With r²SCAN, from the optical spectrum, we obtain for Nb2ON2F in C2/m a plasma energy of the free electrons of 3.17 eV. With r2SCAN, we obtain for a neutral Co-on-Cu antisite defect (site 4 of 5) in orthorhombic Co₂NiCu₅ in Pmm2 (32-atom cell, from the pure elements) a formation energy of 0.29 eV. Calculations on tetragonal Cs₂PoCl₂Br₄ in I4/mmm with N12 yield a calculated widest gap near the Fermi level of 2.912 eV and a calculated gap between filled and empty levels of 2.912 eV. With PBEsol+SOC, we obtain for monoclinic TaW₃ in P2/m a plasma energy of 6.2 eV, a root mean square Fermi speed of 0.82 ×10⁶ m/s, a coupling weighted logarithmic mean phonon energy of 18 meV, a coupling weighted root mean square phonon energy of 20 meV, a lambda times mean square phonon energy of 65 meV² and a phonon energy below which half of lambda lies of 20 meV.